PBE0 gives the C–vacancy complex (C$_{\mathrm{Si}}$–V$_{\mathrm{Si}}$) in α-quartz SiO$_2$ (remark: the host may rearrange around C_Si–v_Si(-1); C_Si–v_Si(-2) has rearranged away from the named sites; the host may rearrange around C_Si–v_Si(-2); C_Si–v_Si(-2) may not be converged; C_Si–v_Si can rearrange into a lower defect) a transition level above valence band (-1/-2) of 4.42 eV.